DFT results

formula, space group, method, volume per atom [A^3/atom]
AsFeNi, No. 189, r²SCAN, 12.9
B₈MgSc₃, No. 191, PET-OMAD-S (machine-learned potential), 9.7